DFT results

We ran DFT (r2SCAN) on tetragonal In3IrZr12 in P4/mmm and found that its conventional cell volume is 348.0 Å³, its number of formula units Z is 1 and its volume per atom is 21.75 Å³.
When GaScN2 in P-6m2 is calculated with PET-OMat-S (machine-learned potential), the conventional cell volume is 50.35 Å³ and the number of atoms in the cell is 4.
When SrTiC in P4/nmm is calculated with DFT (r2SCAN), the conventional cell volume (6 atoms) is 133.7 Å³ and the volume per atom is 22.28 Å³.
We ran AM05 on orthorhombic C4Hf3Ti in Cmmm and found that its conventional cell volume is 186.0 Å³ and its number of formula units Z is 2.